Na6HgSn2 (space group C2/m) by r²SCAN => avg. NN distance at the Hg site (2 neighbors) 2.746 Å